First-principles data

According to r²SCAN+rVV10, C6H4Br2S (P21/c) has a second-order elastic constant C44 of 8.0 GPa, a second-order elastic constant C55 of 5.4 GPa, a second-order elastic constant C66 of 6.8 GPa, a second-order elastic constant C15 of 2.5 GPa, a second-order elastic constant C25 of -1.2 GPa and a second-order elastic constant C35 of -1.4 GPa.

According to DFT (r2SCAN), monoclinic ordered Mg₀.₅Zn₀.₅S (No. 8) has a second-order elastic constant C46 of -1.0 GPa.

According to r²SCAN+rVV10, Tb4SiBr6 (Pbam) has a second-order elastic constant C44 of 10.2 GPa, a second-order elastic constant C55 of 8.4 GPa and a second-order elastic constant C66 of 27.4 GPa.

According to DFT (r2SCAN), orthorhombic La₂Mg₄CuAg (No. 38) has a second-order elastic constant C44 of 29.1 GPa, a second-order elastic constant C55 of 23.8 GPa and a second-order elastic constant C66 of 45.0 GPa.

At the DFT (r2SCAN) level, tetragonal Sc₅Au₂Sb (No. 140) shows a second-order elastic constant C11 of 120 GPa, a second-order elastic constant C12 of 59.5 GPa, a second-order elastic constant C13 of 65.3 GPa, a second-order elastic constant C33 of 107 GPa, a second-order elastic constant C44 of 51.0 GPa and a second-order elastic constant C66 of 25.2 GPa.

At the DFT (r2SCAN) level, TaFeB (P-62m) shows a second-order elastic constant C11 of 481 GPa, a second-order elastic constant C12 of 117 GPa, a second-order elastic constant C13 of 179 GPa, a second-order elastic constant C33 of 466 GPa and a second-order elastic constant C44 of 225 GPa.

At the DFT (r2SCAN) level, tetragonal La₂Ir₄AlGe₃ (No. 115) shows a second-order elastic constant C11 of 204 GPa, a second-order elastic constant C12 of 146 GPa, a second-order elastic constant C13 of 124 GPa, a second-order elastic constant C33 of 227 GPa, a second-order elastic constant C44 of 62.9 GPa and a second-order elastic constant C66 of 41.6 GPa.

At the DFT (r2SCAN) level, orthorhombic V₂Al₅Ge₅ (No. 63) shows a second-order elastic constant C11 of 225 GPa, a second-order elastic constant C12 of 43.7 GPa, a second-order elastic constant C13 of 38.4 GPa, a second-order elastic constant C22 of 215 GPa, a second-order elastic constant C23 of 85.4 GPa and a second-order elastic constant C33 of 176 GPa.

At the r²SCAN+rVV10 level, tetragonal La₈GaSb₅ (No. 82) shows a second-order elastic constant C16 of 0.6 GPa.

According to DFT (r2SCAN), tetragonal BaPdAuAl₂ (No. 129) has a second-order elastic constant C11 of 123 GPa, a second-order elastic constant C12 of 44.5 GPa, a second-order elastic constant C13 of 52.6 GPa, a second-order elastic constant C33 of 75.8 GPa, a second-order elastic constant C44 of 26.9 GPa and a second-order elastic constant C66 of 12.0 GPa.

At the DFT (r2SCAN) level, tetragonal AgCu₂GeS₄ (No. 121) shows a second-order elastic constant C11 of 97.7 GPa, a second-order elastic constant C12 of 72.1 GPa, a second-order elastic constant C13 of 67.4 GPa, a second-order elastic constant C33 of 94.0 GPa, a second-order elastic constant C44 of 32.4 GPa and a second-order elastic constant C66 of 39.6 GPa.

According to DFT (r2SCAN), MgTiZnGa (Pmmm) has a second-order elastic constant C44 of 69.6 GPa, a second-order elastic constant C55 of 77.0 GPa and a second-order elastic constant C66 of 88.9 GPa.

At the DFT (r2SCAN) level, monoclinic Ca₃Si₂As₄ (No. 14) shows a second-order elastic constant C44 of 48.0 GPa, a second-order elastic constant C55 of 47.3 GPa, a second-order elastic constant C66 of 37.9 GPa, a second-order elastic constant C15 of -8.8 GPa, a second-order elastic constant C25 of 8.8 GPa and a second-order elastic constant C35 of -1.3 GPa.

According to r²SCAN+rVV10, orthorhombic SrIn₂Se₂S₂ (No. 66) has a second-order elastic constant C44 of 16.6 GPa, a second-order elastic constant C55 of 18.9 GPa and a second-order elastic constant C66 of 20.2 GPa.

At the DFT (r2SCAN) level, rhombohedral BP (No. 166) shows a second-order elastic constant C11 of 416 GPa, a second-order elastic constant C12 of 59.5 GPa, a second-order elastic constant C13 of 33.5 GPa, a second-order elastic constant C33 of 422 GPa, a second-order elastic constant C44 of 152 GPa and a second-order elastic constant C14 of -20.0 GPa.

According to DFT (r2SCAN), trigonal BiTiRuO₆ (No. 149) has a second-order elastic constant C11 of 274 GPa, a second-order elastic constant C12 of 125 GPa, a second-order elastic constant C13 of 105 GPa, a second-order elastic constant C33 of 170 GPa, a second-order elastic constant C44 of 74.6 GPa and a second-order elastic constant C15 of 21.4 GPa.